Calculated properties

* Rh1 Zn5 (space group P-62m): r2SCAN optical absorption per unit volume of a small spherical particle in water between 400 and 700 nm 18 μm²/μm³, optical absorption per unit volume of a small spherical particle in water between 700 and 1350 nm 4.0 μm²/μm³
* La2AuZn (space group Pmma): r2SCAN optical absorption per unit volume of a small spherical particle in water between 400 and 700 nm 25 μm²/μm³, optical absorption per unit volume of a small spherical particle in water between 700 and 1350 nm 5.9 μm²/μm³
* Ni8 Si2 Zn1 (space group Immm): r2SCAN optical absorption per unit volume of a small spherical particle in water between 400 and 700 nm 22 μm²/μm³, optical absorption per unit volume of a small spherical particle in water between 700 and 1350 nm 3.8 μm²/μm³
* Fe4CoGa2 (space group R-3m): r2SCAN optical absorption per unit volume of a small spherical particle in water between 400 and 700 nm 19 μm²/μm³, optical absorption per unit volume of a small spherical particle in water between 700 and 1350 nm 6.5 μm²/μm³
* Tc2 Zr1 (space group P6₃/mmc): r2SCAN optical absorption per unit volume of a small spherical particle in water between 400 and 700 nm 9.5 μm²/μm³, optical absorption per unit volume of a small spherical particle in water between 700 and 1350 nm 2.7 μm²/μm³
* Ti3GaN (space group Pm-3m): r2SCAN optical absorption per unit volume of a small spherical particle in water between 400 and 700 nm 10 μm²/μm³, optical absorption per unit volume of a small spherical particle in water between 700 and 1350 nm 5.6 μm²/μm³
* MnCoIrSn (space group F-43m): r2SCAN optical absorption per unit volume of a small spherical particle in water between 400 and 700 nm 10 μm²/μm³, optical absorption per unit volume of a small spherical particle in water between 700 and 1350 nm 9.3 μm²/μm³
* α-ThSi2-type LaSi₂: r2SCAN optical absorption per unit volume of a small spherical particle in water between 400 and 700 nm 17 μm²/μm³, optical absorption per unit volume of a small spherical particle in water between 700 and 1350 nm 5.9 μm²/μm³
* Ga2 H2 Sr1 (space group P-3m1): r2SCAN optical absorption per unit volume of a small spherical particle in water between 400 and 700 nm 8.8 μm²/μm³, optical absorption per unit volume of a small spherical particle in water between 700 and 1350 nm 1.7 μm²/μm³
* Eu1 Ge2 Ru2 (space group I4/mmm): r2SCAN optical absorption per unit volume of a small spherical particle in water between 400 and 700 nm 16 μm²/μm³, optical absorption per unit volume of a small spherical particle in water between 700 and 1350 nm 7.8 μm²/μm³
* S2 Sn1 Ta1 (space group P-6m2): r2SCAN optical absorption per unit volume of a small spherical particle in water between 400 and 700 nm 20 μm²/μm³, optical absorption per unit volume of a small spherical particle in water between 700 and 1350 nm 6.2 μm²/μm³
* Pd2 Zn4 Zr3 (space group Cccm): r2SCAN optical absorption per unit volume of a small spherical particle in water between 400 and 700 nm 14 μm²/μm³, optical absorption per unit volume of a small spherical particle in water between 700 and 1350 nm 3.6 μm²/μm³